{"compound": "Pr2MgNiO6", "space_group": "R-3", "system": "element: Ni", "method": "r2SCAN, harmonic", "high-to-low edge ratio of the lowest-lying vibrational band gap at the r2SCAN level (1 if no gap opens)": 1.11, "zero-point energy (r2SCAN) [meV per atom]": 66.4, "lattice vibrational entropy (r2SCAN, T = 298 K) [J/(mol K)]": 192, "mean vibration frequency of nickel atoms with the r²SCAN meta-GGA [1/cm]": 381, "Ni-sublattice mean force constant at the r2SCAN level [N/m]": 600, "single-axis r.m.s. atomic displacement √⟨u²⟩ of Ni at T = 0 K (r2SCAN meta-GGA) [angstrom]": 0.0313}
{"compound": "Hf5Si4", "space_group": "P41212", "method": "r2SCAN, harmonic, at constant volume", "harmonic phonon specific heat Cph at 298 K using the r2SCAN functional [J/(mol K)]": 201.6}
{"compound": "Zr5AgIn3", "space_group": "P63/mcm", "method": "r2SCAN meta-GGA", "energy above the convex hull [meV per atom]": 30, "cohesive energy Ec [eV/atom]": 4.59, "total DOS at the Fermi energy [per eV per atom]": 0.94, "γ_bare [mJ/(mol K²)]": 19.89, "volumetric mass density [g/cm³]": 7.64}
{"compound": "Fe11CuAl22", "space_group": "P4/mmm", "method": "a learned potential, harmonic, at constant volume, without any electrons' part, on a structure that the potential relaxed and DFT didn't", "harmonic heat capacity at 298 K by a learned potential [J/(mol K)]": 721}
{"compound": "Au2GeTe3", "space_group": "Cmc21", "method": "r2SCAN+rVV10", "energy above the convex hull [meV per atom]": 114, "cohesive energy Ec [eV/atom]": 3.16, "total DOS at the Fermi energy [per eV per atom]": 0.04, "γ_bare [mJ/(mol K²)]": 0.66, "volumetric mass density [g/cm³]": 7.86, "spin-orbit-corrected formation energy per atom [eV/atom]": 0.046}
{"compound": "Y6InAl2", "space_group": "Immm", "method": "r2SCAN meta-GGA", "energy above the convex hull [meV per atom]": 11, "cohesive energy Ec [eV/atom]": 4.20, "total DOS at the Fermi energy [per eV per atom]": 0.58, "γ_bare [mJ/(mol K²)]": 12.33, "volumetric mass density [g/cm³]": 4.54}
{"compound": "Nb4ZnGe", "space_group": "P4/mcc", "method": "r2SCAN meta-GGA", "energy above the convex hull [meV per atom]": 74, "cohesive energy Ec [eV/atom]": 5.42, "total DOS at the Fermi energy [per eV per atom]": 0.58, "γ_bare [mJ/(mol K²)]": 8.22, "volumetric mass density [g/cm³]": 8.36}
{"compound": "NbPtB", "space_group": "Cmcm", "method": "r2SCAN meta-GGA", "energy above the convex hull [meV per atom]": 8, "cohesive energy Ec [eV/atom]": 6.87, "total DOS at the Fermi energy [per eV per atom]": 0.37, "γ_bare [mJ/(mol K²)]": 2.64, "volumetric mass density [g/cm³]": 13.05, "spin-orbit-corrected formation energy per atom [eV/atom]": -0.759}
{"compound": "LaY3O6", "space_group": "C2", "method": "r2SCAN meta-GGA", "constant-volume heat capacity (Cv, 50 K) [J/(mol K)]": 28, "constant-volume heat capacity (Cv, 100 K) [J/(mol K)]": 86, "constant-volume heat capacity (Cv, 200 K) [J/(mol K)]": 169, "constant-volume heat capacity (Cv, 298 K) [J/(mol K)]": 206, "constant-volume heat capacity (Cv, 600 K) [J/(mol K)]": 237, "constant-volume heat capacity (Cv, 1000 K) [J/(mol K)]": 245}
{"compound": "Z phase (NbCrN)", "system": "sheared by +1.5% between the [100] and [001] axes", "method": "PBEsol+DMFT", "linear specific heat coefficient γ [mJ/(mol K²)]": 3.225}
{"compound": "Ba2HfNbO6", "space_group": "Fm-3m", "system": "(111) in-plane biaxial strain of +1%", "method": "PBEsol+DMFT", "linear specific heat coefficient γ [mJ/(mol K²)]": 11.48}
{"compound": "LaSc2Ga2", "space_group": "I4/mmm", "method": "r2SCAN meta-GGA", "energy above the convex hull [meV per atom]": 54, "cohesive energy Ec [eV/atom]": 4.10, "total DOS at the Fermi energy [per eV per atom]": 0.67, "γ_bare [mJ/(mol K²)]": 7.90, "volumetric mass density [g/cm³]": 5.04}
{"compound": "TiVN2", "space_group": "R-3m", "system": "superlattice, 2/2 stacking", "method": "PBEsol+DMFT", "linear specific heat coefficient γ [mJ/(mol K²)]": 10.124}
{"compound": "CaAu3Ga2", "space_group": "C2/m", "method": "r2SCAN meta-GGA", "energy above the convex hull [meV per atom]": 22, "cohesive energy Ec [eV/atom]": 3.53, "total DOS at the Fermi energy [per eV per atom]": 0.31, "γ_bare [mJ/(mol K²)]": 4.38, "volumetric mass density [g/cm³]": 10.78, "spin-orbit-corrected formation energy per atom [eV/atom]": -0.539}
{"compound": "Ti3GaN", "space_group": "Pm-3m", "method": "PBEsol+DMFT", "linear specific heat coefficient γ [mJ/(mol K²)]": 12.580}
{"compound": "GaAlAsSb", "space_group": "P3m1", "method": "PET-OMAD-S (machine-learned potential)", "298.15 K entropy [J/(mol K)]": 136.00}
{"compound": "LaZn3", "space_group": "Pmmn", "method": "r2SCAN meta-GGA", "energy above the convex hull [meV per atom]": 41, "cohesive energy Ec [eV/atom]": 2.43, "total DOS at the Fermi energy [per eV per atom]": 0.63, "γ_bare [mJ/(mol K²)]": 5.96, "volumetric mass density [g/cm³]": 6.70}
{"compound": "Ni2PtSi", "space_group": "I4/mcm", "method": "r2SCAN meta-GGA", "energy above the convex hull [meV per atom]": 19, "cohesive energy Ec [eV/atom]": 5.40, "total DOS at the Fermi energy [per eV per atom]": 0.27, "γ_bare [mJ/(mol K²)]": 2.56, "volumetric mass density [g/cm³]": 11.83, "spin-orbit-corrected formation energy per atom [eV/atom]": -0.482}
{"compound": "TiRh4Zn2Ge", "space_group": "P4/mmm", "method": "PBEsol+DMFT", "linear specific heat coefficient γ [mJ/(mol K²)]": 6.568}
{"compound": "CaAu2Ga3", "space_group": "C2/m", "method": "r2SCAN meta-GGA", "energy above the convex hull [meV per atom]": 47, "cohesive energy Ec [eV/atom]": 3.39, "total DOS at the Fermi energy [per eV per atom]": 0.34, "γ_bare [mJ/(mol K²)]": 4.86, "volumetric mass density [g/cm³]": 9.11, "spin-orbit-corrected formation energy per atom [eV/atom]": -0.501}
{"compound": "La2Co4Ge3As", "space_group": "Amm2", "method": "PBEsol+DMFT", "linear specific heat coefficient γ [mJ/(mol K²)]": 66.84}
{"compound": "Tm3PbC", "space_group": "Pm-3m", "method": "r2SCAN meta-GGA", "lattice vibrational entropy at 50 K [J/(mol K)]": 31.5, "lattice vibrational entropy at 100 K [J/(mol K)]": 81.0, "lattice vibrational entropy at 200 K [J/(mol K)]": 148.0, "lattice vibrational entropy at 298 K [J/(mol K)]": 192.0, "lattice vibrational entropy at 600 K [J/(mol K)]": 275.0, "lattice vibrational entropy at 1000 K [J/(mol K)]": 338.0}
{"compound": "TiFeSb", "space_group": "F-43m", "method": "r2SCAN, harmonic, at constant volume", "harmonic phonon specific heat Cph at 298 K using the r2SCAN functional [J/(mol K)]": 69.6}
{"compound": "Fe3Sb(PO4)4", "space_group": "Pm", "method": "r2SCAN+U", "energy above the convex hull [meV per atom]": 76, "total DOS at the Fermi energy [per eV per atom]": 0.11, "γ_bare [mJ/(mol K²)]": 6.2, "volumetric mass density [g/cm³]": 3.84, "spin-orbit-corrected formation energy per atom [eV/atom]": -2.101}